Computed values

Q: What does PBEsol give for HfCr2AlC2 (P63/mmc)?
A: The lowest optical phonon at the zone centre (negative if imaginary) is 51.41 cm⁻¹.

Task: estimate the r2SCAN+rVV10 result for Fm-3m Ag(100) on P-43n Ag3PO4(110) (remark: this method failed a lab check: work of separation).
Answer: work of separation 1.46 J/m²

Task: estimate the HSE06 result for hexagonal GeMn2Ni3 (P63/mmc).
Answer: net magnetic moment 1.59 μB per atom

Task: estimate the r2SCAN+rVV10 result for a trigonal Sm2O2Se(01-11)/monoclinic CaGa4O7(110) junction.
Answer: work of separation 1.51 J/m², shortest distance across 2.29 Å and interface dipole -0.197 eV